According to HSE06 hybrid DFT, K₄ZnSeS₂ (space group P2₁, monoclinic) has a net magnetic moment per f.u. of 0.00 μ_B. At the r2SCAN meta-GGA level, D022 VNi₃ (space group I4/mmm, tetragonal) shows a net magnetic moment per f.u. of 0.00 μ_B.